Simulation summary

According to r2SCAN+rVV10, cubic YIr2(100) with a hexagonal LaCu2(10-11) overlayer has a separation work of 3.06 J/m^2, a minimum atom–atom distance between film and substrate of 2.46 angstrom and a Φ(LaCu2) − Φ(YIr2) of -1.49 eV.